First-principles data

1. NaCe(CO₃)₂ [Pmc2₁, no. 26]: r2SCAN+U E above hull 0.0 meV/atom, ρ 4.00 g cm⁻³
2. Ca3Fe2Si4O14 [C2/c]: r2SCAN+U E above hull 46 meV/atom, ρ 3.48 g cm⁻³
3. LaGdV₂O₈ [I4̄m2, no. 119]: DFT (r2SCAN) E above hull 10 meV/atom, cohesive energy (E_coh) 6.59 eV per atom, ρ 5.03 g cm⁻³
4. Bi2O2(SeO4) [Ccce]: DFT (r2SCAN) E above hull 9 meV/atom, cohesive energy (E_coh) 3.77 eV per atom, ρ 7.86 g cm⁻³, formation energy per atom including spin-orbit coupling -0.975 eV per atom
5. Rb₃KCdCl₆ [R3̄c, no. 167]: r2SCAN+rVV10 E above hull 0.0 meV/atom, cohesive energy (E_coh) 3.25 eV per atom, ρ 3.11 g cm⁻³
6. RbYHg₂F₈ [C2/m, no. 12]: DFT (r2SCAN) E above hull 64 meV/atom, cohesive energy (E_coh) 3.82 eV per atom, ρ 6.27 g cm⁻³, formation energy per atom including spin-orbit coupling -2.741 eV per atom
7. KNaZnCl₄ [P2₁/m, no. 11]: r2SCAN+rVV10 E above hull 16 meV/atom, cohesive energy (E_coh) 3.18 eV per atom, ρ 2.51 g cm⁻³
8. CuFeAu₂O₆ [C2/c, no. 15]: r2SCAN+U E above hull 129 meV/atom, ρ 8.72 g cm⁻³, formation energy per atom including spin-orbit coupling -0.605 eV per atom
9. KPbCrCl₆ [P312, no. 149]: r2SCAN+U+rVV10 E above hull 58 meV/atom, ρ 3.24 g cm⁻³, formation energy per atom including spin-orbit coupling -1.520 eV per atom
10. Ru(CO)3(BF4)2·3H2O [R-3]: r2SCAN+rVV10 E above hull 15 meV/atom, cohesive energy (E_coh) 4.91 eV per atom, ρ 2.54 g cm⁻³
11. Cu3Cr4(PO4)6 [P-1]: r2SCAN+U E above hull 2 meV/atom, ρ 4.06 g cm⁻³
12. lithium trivanadate [P2₁/m, no. 11]: DFT (r2SCAN) E above hull 0.0 meV/atom, cohesive energy (E_coh) 5.70 eV per atom, ρ 3.55 g cm⁻³